Calculations on TiN(001) on Sn-terminated Ti2SnC(0001) with r²SCAN+rVV10 yield a work of separation of 1.48 J/m², a work of adhesion (at most twice the metal's surface energy) of 1.48 J/m², a contact angle of 100 degrees and a spacing of 2.90 Å.
With r²SCAN+rVV10, we obtain for cubic CaF2(111) covered by cubic Ta(110) (remark: this method failed a lab check: work of separation) a work of separation of 0.59 J/m².
Calculations on Pnma Ir3Si4(100) on P4/mmm MnIr(110) with r²SCAN+rVV10 yield a work of separation of 4.21 J/m², a shortest distance across of 2.26 Å and a contact potential of -0.293 eV.
Calculations on tetragonal HfGeO4(001) covered by hexagonal Ti(0001) with r²SCAN+rVV10 (remark: this method failed a lab check: work of separation) yield a work of separation of 4.19 J/m².
Calculations on tetragonal AgAlTe2(101) covered by tetragonal MoO2(101) with r²SCAN+rVV10 (remark: this method failed a lab check: work of separation) yield a work of separation of 0.851 J/m².
Calculations on P63/mmc MoS2(0001) on R-3 Te4O9(0001) with r²SCAN+rVV10 yield a work of separation of 0.30 J/m², a shortest distance across of 3.17 Å and an interface dipole of 0.07 eV.
With r²SCAN+rVV10, we obtain for tetragonal LaOF(001) covered by tetragonal TeO2(101) a work of separation of 0.846 J/m², a shortest distance across of 2.16 Å and an interface dipole of 0.222 eV.
Calculations on I41/a SrWO4(001) on P-43m Cu3VSe4(100) with r²SCAN+rVV10 yield a work of separation of 0.475 J/m², a shortest distance across of 2.02 Å and an interface dipole of -0.0736 eV.